DFT results

SrTb₂Se₄ (Pnma, no. 62) by DFT-r2SCAN → lattice thermal conductivity along a at 300 K by the Boltzmann equation in r2SCAN 0.87 W/(m K), lattice thermal conductivity along b at 300 K by the Boltzmann equation in r2SCAN 2.43 W/(m K), lattice thermal conductivity along c at 300 K by the Boltzmann equation in r2SCAN 1.21 W/(m K), free path beyond which half of the heat is carried at 300 K by the Boltzmann equation in r2SCAN 17.3 nm, mean lattice thermal conductivity with one isotope of each element at 300 K by the Boltzmann equation in r2SCAN 1.52 W/(m K), share of the heat-carrying phonons' scattering that is by four-phonon collisions at 300 K by the Boltzmann equation in r2SCAN 12.7 %
SrCa₃Sn₄O₁₂ (Pm, no. 6) by DFT-r2SCAN → lattice thermal conductivity along a at 300 K by the Boltzmann equation in r2SCAN 5.18 W/(m K), lattice thermal conductivity along b at 300 K by the Boltzmann equation in r2SCAN 5.14 W/(m K), lattice thermal conductivity along c at 300 K by the Boltzmann equation in r2SCAN 5.01 W/(m K), free path beyond which half of the heat is carried at 300 K by the Boltzmann equation in r2SCAN 40.8 nm, mean lattice thermal conductivity with one isotope of each element at 300 K by the Boltzmann equation in r2SCAN 5.13 W/(m K), share of the heat-carrying phonons' scattering that is by four-phonon collisions at 300 K by the Boltzmann equation in r2SCAN 12.2 %
ZnSb2 (I4122) by r2SCAN+rVV10 (remark: without scattering by electrons) → lattice thermal conductivity along a at 300 K by the Boltzmann equation in r2SCAN 1.96 W/(m K), lattice thermal conductivity along b at 300 K by the Boltzmann equation in r2SCAN 1.96 W/(m K), lattice thermal conductivity along c at 300 K by the Boltzmann equation in r2SCAN 2.67 W/(m K), mean lattice thermal conductivity with one isotope of each element at 300 K by the Boltzmann equation in r2SCAN 2.21 W/(m K), lattice thermal conductivity in its best direction at 300 K by the Boltzmann equation in r2SCAN 2.67 W/(m K)
RhTaO₄ (I4₁md, no. 109) by DFT-r2SCAN → lattice thermal conductivity along a at 300 K by the Boltzmann equation in r2SCAN 15.35 W/(m K), lattice thermal conductivity along b at 300 K by the Boltzmann equation in r2SCAN 15.35 W/(m K), lattice thermal conductivity along c at 300 K by the Boltzmann equation in r2SCAN 15.69 W/(m K), free path beyond which half of the heat is carried at 300 K by the Boltzmann equation in r2SCAN 86.5 nm, mean lattice thermal conductivity with one isotope of each element at 300 K by the Boltzmann equation in r2SCAN 15.48 W/(m K), share of the heat-carrying phonons' scattering that is by four-phonon collisions at 300 K by the Boltzmann equation in r2SCAN 4.9 %
HgZn₂Te₃ (Cc, no. 9) by r2SCAN+rVV10 → lattice thermal conductivity along a at 300 K by the Boltzmann equation in r2SCAN 1.77 W/(m K), lattice thermal conductivity along b at 300 K by the Boltzmann equation in r2SCAN 1.46 W/(m K), lattice thermal conductivity along c at 300 K by the Boltzmann equation in r2SCAN 1.80 W/(m K), free path beyond which half of the heat is carried at 300 K by the Boltzmann equation in r2SCAN 97.2 nm, mean lattice thermal conductivity with one isotope of each element at 300 K by the Boltzmann equation in r2SCAN 1.70 W/(m K), share of the heat-carrying phonons' scattering that is by four-phonon collisions at 300 K by the Boltzmann equation in r2SCAN 25.1 %
Ca₂Al₂O₅ (Ima2, no. 46) by DFT-r2SCAN → lattice thermal conductivity along a at 300 K by the Boltzmann equation in r2SCAN 4.64 W/(m K), lattice thermal conductivity along b at 300 K by the Boltzmann equation in r2SCAN 5.50 W/(m K), lattice thermal conductivity along c at 300 K by the Boltzmann equation in r2SCAN 6.24 W/(m K), free path beyond which half of the heat is carried at 300 K by the Boltzmann equation in r2SCAN 31.7 nm, mean lattice thermal conductivity with one isotope of each element at 300 K by the Boltzmann equation in r2SCAN 5.47 W/(m K), share of the heat-carrying phonons' scattering that is by four-phonon collisions at 300 K by the Boltzmann equation in r2SCAN 10.9 %
AgCuInGaTe₄ (I4̄, no. 82) by DFT-r2SCAN → lattice thermal conductivity along a at 300 K by the Boltzmann equation in r2SCAN 3.73 W/(m K), lattice thermal conductivity along b at 300 K by the Boltzmann equation in r2SCAN 3.73 W/(m K), lattice thermal conductivity along c at 300 K by the Boltzmann equation in r2SCAN 3.47 W/(m K), free path beyond which half of the heat is carried at 300 K by the Boltzmann equation in r2SCAN 128.7 nm, mean lattice thermal conductivity with one isotope of each element at 300 K by the Boltzmann equation in r2SCAN 3.66 W/(m K), share of the heat-carrying phonons' scattering that is by four-phonon collisions at 300 K by the Boltzmann equation in r2SCAN 18.0 %
AcAs (Fm-3m) by DFT-r2SCAN → lattice thermal conductivity along a at 300 K by the Boltzmann equation in r2SCAN 10.10 W/(m K), lattice thermal conductivity along b at 300 K by the Boltzmann equation in r2SCAN 10.10 W/(m K), lattice thermal conductivity along c at 300 K by the Boltzmann equation in r2SCAN 10.10 W/(m K), free path beyond which half of the heat is carried at 300 K by the Boltzmann equation in r2SCAN 49.1 nm, mean lattice thermal conductivity with one isotope of each element at 300 K by the Boltzmann equation in r2SCAN 10.10 W/(m K), share of the heat-carrying phonons' scattering that is by four-phonon collisions at 300 K by the Boltzmann equation in r2SCAN 11.9 %